First-principles data

Cd1 O1 [P63/mmc] by r²SCAN -> mean Bader charge (Cd) 1.23 e, mean Bader charge (O) -1.23 e
Te2O3F2 [P-1], Sb on Te's site, site 2i at 0.36 0.03 0.76, in the growth that favours it most by r2SCAN+rVV10 with HSE06 band edges (remark: further charges may be stable) -> formation energy with Fermi level at valence band top (charge +1) -0.48 eV, formation energy with Fermi level at valence band top (charge -1) 2.79 eV
Mo1 S4 Se2 W2 [P-6m2], nitrogen on the selenium site (N_Se) by r2SCAN+rVV10 with HSE06 band edges -> transition level above valence band (0/-1) 0.47 eV, transition level below conduction band (0/-1) 1.01 eV
HfRuCoZn [F-43m], on the lattice of HfRuCoAl by GGA-PBEsol -> magnetic moment 0.0 μB/atom
Li4 O16 Sn3 V5 (100) surface [P1] by r²SCAN -> surface energy 0.8 J/m2
Ge2 Sn3 Te6 [R-3m] by r2SCAN+rVV10 -> resistivity times mean free path along worst axis 48.5 ×10⁻¹⁶ Ω m²
Cd1 Mg2 O6 Sn3 [Cm], neutral oxygen vacancy (V_O) (site 3 of 3), 48-atom cell by r2SCAN+D3(BJ) -> computed widest gap near the Fermi level 1.248 eV, computed gap between filled and empty levels 1.248 eV
Cu2 La2 O2 Se1 Te1 [P4mm] by r2SCAN shifted to the HSE06 gap -> computed onset above band gap 0.16 eV, onset of direct absorption at 10 per μm 3.18 eV, direct absorption at 589 nm 0.00 per μm, efficiency of an ideal solar cell 0.5 μm thick by direct absorption 12.1 %
AuGaAl [F-43m] by r²SCAN -> absorption of a small sphere in water (400 to 700 nm) 18 μm²/μm³, absorption of a small sphere in water (700 to 1350 nm) 3.8 μm²/μm³
As3 Sb1 Se6 [P21/m] by r2SCAN+rVV10 -> bulk modulus 27 GPa
Au1 Cu1 Te2 [C2/m] by HSE -> computed band gap 0.0 eV
S7 Te1 Zr4 [R3m] by r²SCAN -> hole mass (harmonic mean over directions) 0.661 m_e
Ti2Co6C [Fm-3m] by r²SCAN -> mean Bader charge (Ti) 1.45 e, mean Bader charge (Co) -0.30 e, mean Bader charge (C) -1.09 e
β-Ga2O3 [C2/m], C on O's site next to interstitial Ga by r²SCAN (remark: C_O–Ga_i(+6) may not be converged) -> binding energy (positive if they attract) (C_O(+3) + Ga_i(+3) → C_O–Ga_i(+6)) -1.58 eV
As2 Ba1 O8 Ti1 [C2/m] by SevenNet-0 (machine-learned potential) -> formation energy -2.1 eV/atom
C1 P1 Sn2 Ti4 [P-3m1], 1 + 1 superlattice by GGA-PBEsol -> formation energy -0.8 eV/atom
Li3 Pb1 [Fm-3m], at 3 GPa by HSE -> density of states within about 0.2 eV of the Fermi level 0.260 states/eV per atom, mean Fermi velocity 10.11 10⁵ m/s
Ca3 S1 Te2 [P-3m1] by r²SCAN -> density 3.858 g/cm³, mean distance to the nearest neighbour 3.050 Å, lattice constant a 4.347 Å, lattice constant c 10.72 Å, mean distance from the Ca site to its 6 nearest neighbours 3.083 Å
B2 Ru3 Th1 [P6/mmm] by r²SCAN (remark: metallic, and in good metals electrons carry most of the heat) -> bulk over shear modulus 2.22, longitudinal sound speed 5.84 km/s, transverse sound speed 3.10 km/s, mean sound speed 3.46 km/s, Debye temperature 433 K, minimum lattice thermal conductivity 1.2 W/(m K)
Ni1 Sc1 Si3 [Cmmm] by r²SCAN -> field gradient Vzz (Sc) 0.93 ×10²¹ V/m², field gradient's asymmetry (Sc) 0.29, quadrupole coupling size (Sc) 4.92 MHz, highest NQR line (Sc) 1.05 MHz, field gradient Vzz (Ni) -1.79 ×10²¹ V/m², field gradient's asymmetry (Ni) 0.09
La2Pd2Te [P4/mbm] by r2SCAN+rVV10 -> resistivity times mean free path along worst axis 35.7 ×10⁻¹⁶ Ω m²
V2Ru3In [P4/mmm] by GGA-PBEsol -> resistivity times mean free path, ρλ (in the basal plane) 7.864 10⁻¹⁶ Ω m², resistivity times mean free path, ρλ (along c) 52.01 10⁻¹⁶ Ω m², Poisson's ratio (Hill average) 0.323, longitudinal speed of sound in a polycrystal 5.744 km/s, transverse speed of sound in a polycrystal 2.937 km/s, elastic Debye temperature 404.5 K
Ba2 N6 P2 Th1 [R-3m] by HSE -> computed band gap 2.8 eV
Al6(BO3)5F3 [P63/m], electrons by r2SCAN with spin–orbit coupling -> Seebeck coefficient at 900 K (doping 1e+18 per cm³) -570 μV/K, Seebeck coefficient at 900 K (doping 1e+19 per cm³) -372 μV/K, Seebeck coefficient at 900 K (doping 1e+20 per cm³) -184 μV/K
Ga1 La5 Te4 [I4/m] by r2SCAN+rVV10 -> elastic constant (C11) 125 GPa, elastic constant (C12) 31.2 GPa, elastic constant (C13) 13.4 GPa, elastic constant (C33) 149 GPa, elastic constant (C44) 17.2 GPa, elastic constant (C66) 33.2 GPa
Ag1 Al1 S4 Si1 [I-4], +1% biaxial strain in the (001) plane by GGA-PBEsol -> energy relative to the unstrained cell 0.474 meV/atom, mean in-plane stress, positive in tension 0.354 GPa
Cu6 Ge1 S8 Ta1 [P63mc] by r²SCAN -> states at Fermi level with spin-orbit coupling 0.42 per eV per atom
Co1 F6 K3 [C2/m] by r2SCAN+U -> field gradient Vzz (Co) 23.9 ×10²¹ V/m², field gradient's asymmetry (Co) 0.12, quadrupole coupling size (Co) 242 MHz, highest NQR line (Co) 51.8 MHz
KAcPtO3 [C2/m] by r²SCAN -> electron effective mass 0.40 m_e
non-crystalline Hf16.67Si16.67O66.67 (at.%), germanium on the hafnium site (Ge_Hf), mean over sites by HSE (remark: this method failed its lab check; a learned potential made the glass; the carrier often lies away from the defect) -> transition level above valence band (+1/0) 0.67 eV, transition level below conduction band (+1/0) 5.27 eV
As4 Be1 Cd1 Si2 [I-4], negative charge carriers (e⁻) by HSE06 with spin–orbit coupling -> highest power factor over relaxation time (with a coefficient of at least 100 microvolt per K, 600 K) 54 ×10¹⁰ W/(m K² s)
Si11 Sn1 [P-4m2] by GFN1-xTB (tight binding) -> computed smallest direct gap 0.455 eV